Formula	Symmetry	Functional	Result
tetragonal strontium zirconium titanium oxide Sr₂ZrTiO₆	P4mm	vdW-DF-C09	conventional cell volume 130.8 Å³; number of formula units Z 1; volume per atom 13.08 Å³
trigonal Zn₃Mg₃Se₄Te₂	P3m1	r²SCAN	conventional cell volume 318.8 Å³; number of formula units Z 1
tetragonal CuLaOS	P4/nmm	r²SCAN	conventional cell volume 135.9 Å³; number of formula units Z 2
tetragonal VTi₂CN₂	I4mm	GGA-PBEsol	conventional cell volume 110.2 Å³; number of formula units Z 2